Pd5Se in C2/m; SevenNet-0 (machine-learned potential); volume of the conventional unit cell 191.0 Å³; number of formula units Z 2
MoCa2O4 in I4/mmm, #139; DFT (PBEsol); cell volume V 178.2 Å³; number of formula units Z 2
Nb4Ga4Sr7BaO24 in P3m1, #156; PBE0; unit-cell volume 505.6 Å³; number of formula units Z 1
CsCl-type RhHo; DFT (PBEsol); unit cell volume (Z = 1) 37.76 Å³; volume per atom 18.88 Å³
Pt5NiPd2Fe2 in P1, #1; PET-OMat-S (machine-learned potential); volume of the unit cell 145.0 Å³; number of atoms in the cell 10
AlGa2As3 in F222, #22; DFT (PBEsol); unit cell volume (24 atoms) 439.4 Å³; volume per atom 18.31 Å³
ordered Mg0.25Cd0.75S0.5Se0.5 in Amm2, #38; SevenNet-0 (machine-learned potential); cell volume V 436.2 Å³; number of atoms in the cell 16
In4B4P2Sb5As in Fmm2, #42; DFT (r2SCAN); unit cell volume 1478 Å³; number of formula units Z 4
Ba3Pd4In2 in C2/m; DFT (r2SCAN); unit cell volume 489.6 Å³; number of formula units Z 2; volume per atom 27.20 Å³
CoPSe in Pmn2_1, #31; DFT (r2SCAN); volume of the conventional unit cell (6 atoms) 89.16 Å³; volume per atom 14.86 Å³
MoBa2O5 in P2_12_12_1, #19; DFT (r2SCAN); volume of the unit cell 493.8 Å³; number of atoms in the cell 32
Sc4GaC2Pb in P-6m2, #187; DFT (PBEsol); volume of the conventional unit cell (Z = 1) 140.3 Å³
Al3Ga2Ba3 in P6_3/mmc, #194; DFT (r2SCAN); unit cell volume (16 atoms) 450.6 Å³; volume per atom 28.16 Å³
GeO2 in R32, #155; rigid-ion Morse (force field); unit cell volume (hexagonal axes, 27 atoms) 547.3 Å³
Sc2S2Se in Immm, #71; PET-MAD-S 1.6 (machine-learned potential); unit-cell volume (10 atoms) 228.9 Å³
ordered Sn0.25Ge0.75S in C2/m, #12; PET-OMat-S (machine-learned potential); unit cell volume 344.8 Å³; number of atoms in the cell 16
Cd3HgS4 in R3m; TM; cell volume (hexagonal axes) 609.1 Å³; number of atoms in the cell 24
Au2PtMn6 in Immm, #71; DFT (r2SCAN); unit cell volume (Z = 2) 276.1 Å³; volume per atom 15.34 Å³
diamond-cubic Ge; Tersoff (force field); unit cell volume 181.0 Å³; number of atoms in the cell 8
AlGa2BP4 in Cm, #8; PET-MAD-S 1.6+D3(BJ) (machine-learned potential); unit cell volume (16 atoms) 283.1 Å³; volume per atom 17.69 Å³
Li2RuSc3 in P4/mmm, #123; DFT (PBEsol); unit cell volume (Z = 1) 117.9 Å³
FeNaS2 in Pbca, #61; DFT (r2SCAN); unit cell volume (Z = 8) 714.6 Å³
Pb2Pd4Mg3 in P-3m1, #164; DFT (PBEsol); volume of the unit cell 159.7 Å³; number of formula units Z 1; volume per atom 17.74 Å³
Sn4MgS5 in I4/m, #87; DFT (r2SCAN); conventional cell volume (Z = 2) 479.3 Å³